DFT results

Compound & Symmetry & Method & Remark & Magnetic moment [μB per formula unit] \\
\hline
Mg3Fe8Cr(SO4)8F8 & P-1 & r²SCAN+U & the magnetic order is undecided & 4.00 \\
rhombohedral Y2In2Se & R-3m & r²SCAN & - & 0.00 \\
monoclinic NbTe3 & P21/m & vdW-DF-cx & - & 0.00 \\
Na2Zr8N9 & R-3m & r²SCAN+rVV10 & - & 0.00 \\
orthorhombic MgFeF4 & Cmmm & r²SCAN & other calculations of this phase find no net moment & 4.00 \\
orthorhombic Mn3VCr3Ru & Pmmm & GGA-PBEsol & doubtful; another spin order may be lower & 3.54 \\
tetragonal RuNb7Si8O32 & I-42m & r²SCAN & the magnetic order is undecided & 1.00 \\
cubic Hf2Co & Fd-3m & DFT-LDA & - & 0.00 \\
tetragonal lutetium oxychloride & P4/nmm & HSE06+D3 & - & 0.00 \\
triclinic Na2SiTe4 & P-1 & r²SCAN+rVV10 & - & 0.00 \\
Heusler Rh2MnGe & Fm-3m & rev-vdW-DF2 & in its own antiferromagnetic order & 0.00 \\
tetragonal ReFePdNi5 & P4/mmm & r²SCAN+rVV10 & another spin order may be lower & 6.33 \\